DFT results

crystal  space group  system  method  elastic modulus C12 [GPa]  elastic modulus C13 [GPa]  elastic modulus C33 [GPa]  elastic modulus C44 [GPa]  largest local spin magnetic moment μ_spin [Bohr magnetons]  polycrystalline Poisson's ratio ν (Hill average)
La2FeTe  R-3m  on the lattice of La2GaTe  PBEsol  21.16  22.61  60.38  4.51  1.832  0.376